Computed values

- Cs2HfSe3 (Cmcm, orthorhombic), neutral V_Se defect, selenium-rich environment: r²SCAN+rVV10 formation enthalpy 4.24 eV
- TiVO3 (R-3, rhombohedral), neutral v_O defect, oxygen-rich environment: r²SCAN+U formation enthalpy 6.35 eV
- La3AgSnS7 (P63, hexagonal), neutral V_Ag defect, silver-rich environment: r²SCAN formation enthalpy 1.45 eV
- Cs2NbClI5 (I4mm, tetragonal), neutral V_I defect (site 2 of 2), 36-atom supercell, referenced to the pure elements: HSE06 (remark: doubtful: it includes the strain energy of another functional's geometry) formation enthalpy 1.43 eV